Calculated properties

DD-RSH-CAM run on bismuth scandate in C2/c, Sc_Bi finished: (2-/0) CTL above the VBM = 4.16 eV, (2-/0) CTL below the CBM = 0.33 eV
DD-RSH-CAM run on CuTiPSe5 in P-1, H_i finished: (0/+) CTL above the VBM = 0.44 eV, (0/+) CTL below the CBM = 0.71 eV
HSE06 run on zinc-blende cadmium selenide, Br_Se (remark: further charges may be stable) finished: (0/+) CTL above the VBM = 1.51 eV, (0/+) CTL below the CBM = 0.01 eV
r2SCAN+rVV10 with HSE06 band edges run on Cd2SeS in P-4m2, F_S (remark: further charges may be stable) finished: (-/+) CTL above the VBM = 1.73 eV, (-/+) CTL below the CBM = 0.03 eV
DD-RSH-CAM run on C9H5N3 in P21/c, N vacancy, site 4e at 0.38 0.04 0.66 finished: (0/+) CTL above the VBM = 0.33 eV, (0/+) CTL below the CBM = 4.11 eV, (-/0) CTL above the VBM = 2.95 eV, (-/0) CTL below the CBM = 1.49 eV
r2SCAN with HSE06 band edges run on TmPtSb in F-43m, Tm vacancy (remark: 4f levels left out) finished: (-/0) CTL above the VBM = 0.01 eV, (-/0) CTL below the CBM = 0.60 eV, (2-/-) CTL above the VBM = 0.06 eV, (2-/-) CTL below the CBM = 0.55 eV, (3-/2-) CTL above the VBM = 0.13 eV, (3-/2-) CTL below the CBM = 0.48 eV
r2SCAN with HSE06 band edges run on GeSi2O6 in C2/c, Al_Ge (remark: further charges may be stable) finished: (-/0) CTL above the VBM = 2.50 eV, (-/0) CTL below the CBM = 4.13 eV
HSE06 run on AgCd2AlTe4 in I-42m, Si_Al finished: (0/+) CTL above the VBM = 1.60 eV, (0/+) CTL below the CBM = 0.22 eV, (-/0) CTL above the VBM = 1.63 eV, (-/0) CTL below the CBM = 0.19 eV
DD-RSH-CAM run on Fr2ZrW3O12 in C2, Pm_Zr (remark: 4f levels left out) finished: (-/2+) CTL above the VBM = 2.21 eV, (-/2+) CTL below the CBM = 3.44 eV
HSE06 run on indium niobate in P2/c, v_Nb (remark: further charges may be stable) finished: (-/0) CTL above the VBM = 2.15 eV, (-/0) CTL below the CBM = 2.73 eV, (4-/-) CTL above the VBM = 2.73 eV, (4-/-) CTL below the CBM = 2.14 eV
r²SCAN run on a-AlN, holes trapped by the film itself, avg. over sites (remark: the same calculation in HSE06 failed its lab check in oxides; a learned potential made the glass) finished: (+/2+) CTL above the VBM = -0.26 eV, (0/+) CTL above the VBM = 0.10 eV, (0/2+) CTL above the VBM = -0.08 eV
r2SCAN with HSE06 band edges run on LiZn(CO3)(OH) in Pmn21, Cl on O's site, site 2a at 0 0.53 0.94 finished: (-/+) CTL above the VBM = 4.30 eV, (-/+) CTL below the CBM = 1.63 eV